Formula, Space group, Method, Electron DOS mass mde [mₑ], Effective DOS Nc (T = 300 K) [cm⁻³], Energy separation to the next conduction band of the same spin [eV], Hole eff. mass [mₑ], Hole density-of-states effective mass [mₑ], Effective density of states in the valence band at 300 K [cm⁻³]
monoclinic Fe4O5F3, Pc, r²SCAN+U, 12, 1e+21, 0.00, 7.8, 10, 8.4e+20